{"compound": "amorphous Al2O3", "system": "Au on Al's site", "method": "DFT-HSE06", "remark": "this method failed its lab check; a learned potential made the glass", "standard deviation of the (0/-1) trap level above EV among sites [eV]": 0.67, "standard deviation of the (-1/-2) trap level above EV among sites [eV]": 0.34, "standard deviation of the (0/-2) trap level above EV among sites [eV]": 0.50}
{"compound": "amorphous TeO2", "system": "S on O's site", "method": "DFT-HSE06", "remark": "this method failed its lab check; a learned potential made the glass", "standard deviation of the (+2/+1) trap level above EV among sites [eV]": 0.36, "standard deviation of the (+1/0) trap level above EV among sites [eV]": 0.16, "standard deviation of the (0/-1) trap level above EV among sites [eV]": 0.21, "standard deviation of the (+2/0) trap level above EV among sites [eV]": 0.23}